Computed values

formula	space group	method	harmonic average of the effective mass of holes over crystal directions [m₀]
K2MgBr2Cl2	I4/mmm	r2SCAN	1.820